{"compound": "Cu1 Ga1 S1 Se1", "space_group": "I212121", "system": "substitutional N impurity at the S site", "method": "r²SCAN with HSE06 band edges", "transition level ε(0/-) measured from the VBM [eV]": 0.16, "transition level ε(0/-) measured down from the CBM [eV]": 1.58}
{"compound": "Cl1 O2 Rb1", "space_group": "Cmcm", "method": "r2SCAN meta-GGA", "lowest zone-centre optic mode frequency (negative when imaginary) [1/cm]": 26.10, "average ε∞": 2.453, "directionally averaged long-wavelength refractive index": 1.566}
{"compound": "Ba4 Nb3 O12 Sc1", "space_group": "Im-3m", "system": "neutral B at an interstitial site, 40 atoms/cell", "method": "r2SCAN meta-GGA", "largest displacement of a host atom [Å]": 0.793}
{"compound": "LaMn2AuTe2O12", "space_group": "P-1", "method": "r²SCAN+U", "shear modulus of elasticity [GPa]": 31, "tensile modulus [GPa]": 81}
{"compound": "silver tantalate (AgTaO3)", "space_group": "R-3c", "system": "O interstitial", "method": "HSE06 hybrid DFT", "remark": "further charges may be stable", "transition level ε(+/0) measured from the VBM [eV]": 0.57, "transition level ε(+/0) measured down from the CBM [eV]": 2.80, "transition level ε(0/2-) measured from the VBM [eV]": 1.67, "transition level ε(0/2-) measured down from the CBM [eV]": 1.70}
{"compound": "Ag1 In4 Pd1 Sr2", "space_group": "Amm2", "method": "r2SCAN meta-GGA", "volume per atom [Å3/atom]": 25}
{"compound": "Nb1 Ru6 Ti5", "space_group": "Immm", "method": "HSE06 hybrid DFT", "average DOS within approximately ±0.4 eV of the Fermi level [states/eV per atom]": 0.233}
{"compound": "Cl2 Hg1 Tl2", "space_group": "I4/mmm", "method": "DFT (PBEsol)", "volume per atom [Å3/atom]": 35}
{"compound": "As2 Mn2 Sr1", "space_group": "I4/mmm", "method": "r2SCAN meta-GGA", "dNN(Mn–As) [Å]": 2.54, "dNN(Sr–As) [Å]": 3.38}
{"compound": "magnesium metaphosphate (MgP2O6)", "space_group": "C2/c", "system": "(110) surface, outermost layer O, subsurface MgO, from the bulk band edges", "method": "r2SCAN meta-GGA", "VBM depth below vacuum [eV]": 7.9}
{"compound": "Ca1 Ir1 Se6 Sr2", "space_group": "P21/c", "method": "MACE-MPA-0 (machine-learned potential)", "remark": "without LO-TO splitting", "highest-frequency Γ mode without LO–TO splitting [1/cm]": 216}
{"compound": "Al1 In1 Se1 Te3 Zn1", "space_group": "P1", "method": "r²SCAN+rVV10", "elastic stiffness constant C11 [GPa]": 54.9, "elastic stiffness constant C12 [GPa]": 32.0, "elastic stiffness constant C13 [GPa]": 26.4, "elastic stiffness constant C22 [GPa]": 52.9, "elastic stiffness constant C23 [GPa]": 26.2, "elastic stiffness constant C33 [GPa]": 52.1}
{"compound": "barium hydride iodide (BaHI)", "space_group": "P4/nmm", "method": "r2SCAN meta-GGA", "electron effective mass [m0]": 0.49}
{"compound": "Pt9 Sn2 Y1", "space_group": "P4/mmm", "method": "r2SCAN meta-GGA", "avg. Bader charge (Y) [e]": 1.80, "avg. Bader charge (Pt) [e]": -0.48, "avg. Bader charge (Sn) [e]": 1.24}
{"compound": "Cu1 Mg3 Y3 Zn2", "space_group": "P-62m", "method": "r2SCAN meta-GGA", "ε2 at 3 eV excluding the intraband (Drude) term": 7.3, "ε2 at 5 eV excluding the intraband (Drude) term": 6.7}
{"compound": "Co1 Ti5 Zn4", "space_group": "P4/mmm", "method": "r2SCAN meta-GGA", "Ti 3d partial density of states at the Fermi level per eV per Ti atom": 0.66, "Co 3d partial density of states at the Fermi level per eV per Co atom": 0.28, "Zn 3d partial density of states at the Fermi level per eV per Zn atom": 0.009}
{"compound": "Ir2 Pd1 Zr1", "space_group": "P4/mmm", "system": "using the ZrIr2Ni cell parameters", "method": "r2SCAN meta-GGA", "remark": "without LO-TO splitting", "highest-frequency Γ mode without LO–TO splitting [1/cm]": 242}
{"compound": "Bi4 F13 K1", "space_group": "I-4", "system": "substitutional S impurity at the F site, 8g site at (0.12, 0.77, 0.28)", "method": "r²SCAN with HSE06 band edges", "remark": "further charges may be stable", "ZPL of the conduction-band-to-defect transition (initial charge state 0) [eV]": 3.96, "reorganization energy for electron capture by the q = 0 defect [eV]": 1.31, "mean phonon energy of the q → q − 1 electron-capture transition with q = 0 [meV]": 35, "Huang–Rhys factor (lower bound) for electron capture in the 0 charge state": 37.6, "emission maximum assuming radiative electron capture by a center of charge 0 [eV]": 2.65}
{"compound": "As2 Ca1 Mg2", "space_group": "P-3m1", "system": "substitutional Pr impurity at the Ca site, in the growth environment that most promotes this defect", "method": "r²SCAN with HSE06 band edges", "defect formation enthalpy with the Fermi energy at midgap [eV]": -0.21}
{"compound": "Ba4SbTe2Cl", "space_group": "I4/mmm", "method": "r2SCAN meta-GGA", "unit cell dimension a [Å]": 6.968, "c-axis length [Å]": 14.02, "crystal density [g/cm^3]": 4.692, "mean NN distance [Å]": 3.459}
{"compound": "Al5 As5 Ga1 P1", "space_group": "R3", "system": "neutral As vacancy defect (site 3 of 3), 24 atoms/cell", "method": "r2SCAN meta-GGA", "mean outward NN displacement Δr around the defect [Å]": -0.180, "largest displacement of a host atom [Å]": 0.282}
{"compound": "Bi2 Cr1 Hf6", "space_group": "P-62m", "method": "r2SCAN meta-GGA", "ρλ along the worst axis [×10⁻¹⁶ Ω m²]": 63.3, "spin polarization of the current [%]": 45}
{"compound": "Ti4Ru3Al", "space_group": "Pmmm", "method": "r2SCAN meta-GGA", "real dielectric function ε1(633 nm)": 11, "imaginary part of the dielectric function at 633 nm": 31}
{"compound": "Cu2 In2 S6 Si1", "space_group": "Cc", "system": "temp. 300 K", "method": "r2SCAN meta-GGA", "κL [W/(m·K)]": 1.2, "κ_lat without phonon-isotope scattering [W/(m·K)]": 1.2, "κL at 100 nm grain size [W/(m·K)]": 0.78, "phononic thermal diffusivity [mm²/s]": 0.65, "volumetric heat capacity at constant volume [MJ/(m³ K)]": 1.78, "heat-capacity-weighted mean anharmonic linewidth relative to frequency (%)": 7.1}
{"compound": "Mg1 O6 Pt1 Te1", "space_group": "P-31c", "method": "HSE06 hybrid DFT", "computed smallest valence-to-conduction band separation at the same k-point [eV]": 4.05}
{"compound": "Cd2 Pb2 S5 Sn1", "space_group": "Cm", "method": "HSE06 hybrid DFT", "remark": "doubtful: the cell and its end members may not have kept one structure", "mixing energy relative to Pb3Cd2S5 and Sn3Cd2S5 in the C2/m structure [meV per atom]": -6.729}
{"compound": "Ca2 Ir1 Rh3 Sn4", "space_group": "P-4m2", "method": "r2SCAN meta-GGA", "Ca 3d partial density of states at the Fermi level per eV per Ca atom": 0.34, "Rh 4d partial density of states at the Fermi level per eV per Rh atom": 0.52, "Ir 5d partial density of states at the Fermi level per eV per Ir atom": 0.36, "Sn 5s partial density of states at the Fermi level per eV per Sn atom": 0.046, "Sn 5p partial density of states at the Fermi level per eV per Sn atom": 0.43}
{"compound": "Na2CuSbS4", "space_group": "I-4", "system": "elements: metals", "method": "HSE06 hybrid DFT", "energy cost of the most favourable interchange of two atoms of different species [eV]": 0.46}
{"compound": "molybdenum diarsenide (MoAs2)", "space_group": "C2/m", "system": "+0.8% (001) biaxial strain", "method": "HISS", "average DOS within approximately ±0.2 eV of the Fermi level [states/eV per atom]": 0.161, "energy relative to the unstrained structure [meV per atom]": 2.255, "average of the two in-plane principal stresses (tension taken as positive) [GPa]": 2.774}
{"compound": "Al5 Cu2 La1", "space_group": "Immm", "method": "r2SCAN meta-GGA", "incompressibility [GPa]": 95}
{"compound": "Ge2 Nb1 Sc2 Ti1", "space_group": "P-4m2", "method": "DFT (PBEsol)", "E_f [eV atom⁻¹]": -0.7}
{"compound": "Al1 In2 N4 Sc1", "space_group": "R3m", "system": "(11-20) surface, film 6.3 angstroms in thickness", "method": "HSE06 hybrid DFT", "VBM depth below vacuum [eV]": 4.9}